First-principles data

zinc-blende ZnS (F-43m)
functional: PBEsol
cell volume V (Z = 4): 153.4 Å³

cubic Sc₂MnSe₄ (Fd-3m)
functional: PET-OMat-S (machine-learned potential)
unit-cell volume: 1386 Å³
number of atoms in the cell: 56

tetragonal LiAgCl₂ (P4/mmm)
functional: PBEsol
cell volume V (Z = 1): 76.15 Å³
volume per atom: 19.04 Å³

cubic Pd₇Cu (Fm-3m)
functional: OFR2
unit cell volume: 456.3 Å³
number of formula units Z: 4

monoclinic hafnium(IV) chloride (P2/c)
functional: LDA
cell volume (Z = 2): 246.5 Å³

tetragonal K₂RbNbO₄ (I-4)
functional: PBEsol
unit cell volume: 354.6 Å³
number of formula units Z: 2

AgCuNp2O8 (P-1)
functional: r²SCAN
unit cell volume: 156.2 Å³
number of formula units Z: 1

rhombohedral Li₂Mg₂CO (R3m)
functional: PBE+D3(BJ)
volume of the conventional unit cell (hexagonal axes, 18 atoms): 198.0 Å³

ferroelectric LiTaO3 (R3c)
functional: r²SCAN
cell volume V (hexagonal axes): 315.3 Å³
number of formula units Z: 6
volume per atom: 10.51 Å³

alpha-tricadmium diarsenide (I4₁/acd)
functional: PET-MAD (a learned potential that was trained on r²SCAN), at its own relaxed structure and not DFT's
conventional cell volume (Z = 32): 4125 Å³
volume per atom: 25.78 Å³

cubic CaAgAs (F-43m)
functional: PET-OMAD-S (machine-learned potential)
volume of the unit cell (Z = 4): 270.4 Å³

Pb2VO4 (P42/mbc)
functional: r²SCAN
unit cell volume: 443.0 Å³
number of formula units Z: 4
volume per atom: 15.82 Å³